DFT results

crystal; space group; method; remark; total spin moment per formula unit [μB]
TbReCo intermetallic; #63; r²SCAN; "4f moments left out; the magnetic order is undecided"; 0.08